Calculated properties

DFT-r2SCAN predicts that CuCoMg4La2 (Amm2) has a largest spin moment within a sphere of 0.60 μB.
DFT-r2SCAN gives PtCoSr2N (P4/mmm) a largest spin moment within a sphere of 1.40 μB.
DFT-r2SCAN gives CoYB4 (Pbam) a largest spin moment within a sphere of 0.94 μB and a best other order less best altermagnet of -38 meV per magnetic atom.
DFT-r2SCAN gives IrRbTeO6 (P312) a largest spin moment within a sphere of 0.83 μB.
r2SCAN+U+rVV10 gives TiBrCl (Pmn21) a largest spin moment within a sphere of 1.55 μB and a best other order less best altermagnet of -20 meV per magnetic atom.
DFT-r2SCAN gives Ti3CrS6 (R-3) a largest spin moment within a sphere of 3.04 μB.
DFT-r2SCAN predicts that MoNb4S8 (P63/mmc) has a largest spin moment within a sphere of 1.49 μB and a best other order less best altermagnet of -40 meV per magnetic atom.
DFT-r2SCAN predicts that PdFeYSi2 (I-4m2) has a largest spin moment within a sphere of 2.30 μB.
DFT-r2SCAN predicts that IrCoMg (Imma) has a largest spin moment within a sphere of 1.72 μB, a mean spin splitting in the top 1 eV of filled states of 0.217 eV, a mean spin splitting in the bottom 1 eV of empty states of 0.22 eV, a largest spin polarisation of a current of 75 % and a best other order less best altermagnet of 14 meV per magnetic atom.
r2SCAN+U gives NiPdF6 (Fm-3m) a largest spin moment within a sphere of 1.69 μB.
DFT-r2SCAN gives FeIr2Cu (C2/m) a largest spin moment within a sphere of 3.23 μB.
DFT-r2SCAN predicts that triiron tetraselenide (C2/m) has a largest spin moment within a sphere of 3.27 μB. As measured, it has an ordered moment of 2.27 μB (monoclinic, pseudo NiAs type, powder, for Fe, 4.2 K, Fe(2) site, 4(i), neutron diffraction).